r2SCAN run on Chevrel-phase Mo3S4, T = 600 K finished: median free path (heat carriers) = 22 nm, median speed (heat carriers) = 2.6 km/s, median lifetime (heat carriers) = 7.4 ps
r2SCAN+rVV10 run on ZnBr2 (I4_1/acd, no. 142), T = 300 K finished: median free path (heat carriers) = 14 nm, median speed (heat carriers) = 1.3 km/s, median lifetime (heat carriers) = 9.7 ps
r2SCAN run on Zn3GaCr8S16 (R3m), at 300 K finished: median free path (heat carriers) = 190 nm, median speed (heat carriers) = 3.3 km/s, median lifetime (heat carriers) = 40 ps
r2SCAN+rVV10 run on AlOCl (Pca2_1, no. 29), T = 300 K finished: median free path (heat carriers) = 8.0 nm, median speed (heat carriers) = 3.7 km/s, median lifetime (heat carriers) = 2.4 ps
r2SCAN run on MnZrS3 (P2_1/m, no. 11), T = 300 K finished: median free path (heat carriers) = 27 nm, median speed (heat carriers) = 3.0 km/s, median lifetime (heat carriers) = 8.1 ps
r2SCAN+rVV10 run on AgMn2InSe4 (I-42m, no. 121), T = 300 K finished: median free path (heat carriers) = 22 nm, median speed (heat carriers) = 1.5 km/s, median lifetime (heat carriers) = 14 ps
r2SCAN run on WAl12 (Im-3, no. 204), T = 300 K finished: median free path (heat carriers) = 23 nm, median speed (heat carriers) = 3.5 km/s, median lifetime (heat carriers) = 6.1 ps
r2SCAN+rVV10 run on KGaCl4 (Pnna, no. 52), T = 300 K finished: median free path (heat carriers) = 4.7 nm, median speed (heat carriers) = 1.5 km/s, median lifetime (heat carriers) = 3.0 ps
r2SCAN+U run on Zn2CoTeO6 (C2/c), at 300 K finished: median free path (heat carriers) = 120 nm, median speed (heat carriers) = 3.1 km/s, median lifetime (heat carriers) = 31 ps
r2SCAN+rVV10 run on ordered Mg0.5Hg0.5Se (R3m, no. 160), T = 300 K finished: median free path (heat carriers) = 9.8 nm, median speed (heat carriers) = 2.0 km/s, median lifetime (heat carriers) = 4.6 ps
r2SCAN+U run on VSiF6 (R-3, no. 148), T = 600 K finished: median free path (heat carriers) = 14 nm, median speed (heat carriers) = 3.5 km/s, median lifetime (heat carriers) = 3.7 ps
r2SCAN run on clinoenstatite (MgSiO3) (P2_1/c, no. 14), T = 300 K finished: median free path (heat carriers) = 38 nm, median speed (heat carriers) = 4.6 km/s, median lifetime (heat carriers) = 7.9 ps
r2SCAN run on Sc2Te (Pnma, no. 62), T = 300 K finished: median free path (heat carriers) = 32 nm, median speed (heat carriers) = 2.5 km/s, median lifetime (heat carriers) = 13 ps
r2SCAN+rVV10 run on GeSi2As3 (C2/m, no. 12), T = 600 K finished: median free path (heat carriers) = 57 nm, median speed (heat carriers) = 2.3 km/s, median lifetime (heat carriers) = 20 ps
r2SCAN+rVV10 run on CsYbSe2 (P6_3/mmc, no. 194), T = 300 K finished: median free path (heat carriers) = 26 nm, median speed (heat carriers) = 1.5 km/s, median lifetime (heat carriers) = 18 ps
r2SCAN run on delafossite CuRhO2 (R-3m), at 600 K finished: median free path (heat carriers) = 34 nm, median speed (heat carriers) = 3.3 km/s, median lifetime (heat carriers) = 9.4 ps
r2SCAN+U run on Mg2V3O8 (C2/m), at 600 K finished: median free path (heat carriers) = 12 nm, median speed (heat carriers) = 4.6 km/s, median lifetime (heat carriers) = 2.2 ps
r2SCAN run on YAsP4 (P2_1/m, no. 11), T = 600 K finished: median free path (heat carriers) = 34 nm, median speed (heat carriers) = 3.0 km/s, median lifetime (heat carriers) = 9.8 ps
r2SCAN run on Gd4Zr3O12 (P-1, no. 2), T = 300 K finished: median free path (heat carriers) = 42 nm, median speed (heat carriers) = 3.1 km/s, median lifetime (heat carriers) = 12 ps
r2SCAN+rVV10 run on AgGaTeS (Cc, no. 9), T = 300 K finished: median free path (heat carriers) = 14 nm, median speed (heat carriers) = 1.5 km/s, median lifetime (heat carriers) = 9.8 ps
r2SCAN run on SrRhRuO6 (P312), at 300 K finished: median free path (heat carriers) = 16 nm, median speed (heat carriers) = 2.6 km/s, median lifetime (heat carriers) = 6.7 ps
r2SCAN+rVV10 run on Sr3Te2Se (Immm, no. 71), T = 600 K finished: median free path (heat carriers) = 15 nm, median speed (heat carriers) = 1.9 km/s, median lifetime (heat carriers) = 7.3 ps
r2SCAN+rVV10 run on ZnCr2Te4 (Fd-3m, no. 227), T = 600 K finished: median free path (heat carriers) = 66 nm, median speed (heat carriers) = 2.0 km/s, median lifetime (heat carriers) = 28 ps
r2SCAN run on BiZrO4 (P-1, no. 2), T = 600 K finished: median free path (heat carriers) = 8.7 nm, median speed (heat carriers) = 2.4 km/s, median lifetime (heat carriers) = 3.3 ps
r2SCAN+U run on CrVO4-type TiPO4 (Cmcm, no. 63), T = 300 K finished: median free path (heat carriers) = 42 nm, median speed (heat carriers) = 4.0 km/s, median lifetime (heat carriers) = 9.8 ps
r2SCAN run on CaSnTeO6 (P312, no. 149), T = 600 K finished: median free path (heat carriers) = 18 nm, median speed (heat carriers) = 3.0 km/s, median lifetime (heat carriers) = 5.6 ps
r2SCAN+U run on GaMoF6 (R-3, no. 148), T = 300 K finished: median free path (heat carriers) = 32 nm, median speed (heat carriers) = 3.5 km/s, median lifetime (heat carriers) = 9.3 ps
r2SCAN run on WRu3 (P-6m2), at 300 K finished: median free path (heat carriers) = 27 nm, median speed (heat carriers) = 2.1 km/s, median lifetime (heat carriers) = 12 ps
r2SCAN+rVV10 run on Cd2Sn2AsP3 (C2, no. 5), T = 300 K finished: median free path (heat carriers) = 310 nm, median speed (heat carriers) = 2.4 km/s, median lifetime (heat carriers) = 140 ps
r2SCAN run on Cu2Cr3HfSe8 (R-3m), at 300 K finished: median free path (heat carriers) = 130 nm, median speed (heat carriers) = 2.1 km/s, median lifetime (heat carriers) = 49 ps
r2SCAN+rVV10 run on Ga3AsSe3 (Cm), at 600 K finished: median free path (heat carriers) = 25 nm, median speed (heat carriers) = 1.9 km/s, median lifetime (heat carriers) = 13 ps
r2SCAN+rVV10 run on Sr2CuCl6 (P2_1/c, no. 14), T = 300 K finished: median free path (heat carriers) = 21 nm, median speed (heat carriers) = 2.0 km/s, median lifetime (heat carriers) = 8.1 ps